With r²SCAN+rVV10 shifted to the HSE06 gap, we obtain for Sr4BiNTe (I4mm, No. 107) a theoretical energy difference ΔE (absorption onset minus band gap) of 0.60 eV, an energy at which direct absorption first reaches 10 per micrometre of 2.71 eV, an absorption coefficient at 589 nm from direct transitions of 4.1 per μm and an ideal PCE at 0.5 μm absorber thickness (direct transitions only) of 16.9 %.